[r²SCAN] Fe₃Tl₂S₄ (space group Ibam): formation energy from the elements = -0.5 eV atom⁻¹
[HSE06] CuZnTeI (space group P3m1): formation energy from the elements = -0.5 eV atom⁻¹